Calculations on ThCr2Si2-type Co2RbSe2 with r2SCAN yield a unit cell volume (Z = 2) of 219.6 Å³.
With PBEsol, we obtain for cubic double perovskite BiF6KRb2 a volume of the conventional unit cell (40 atoms) of 853.4 Å³ and a volume per atom of 21.33 Å³.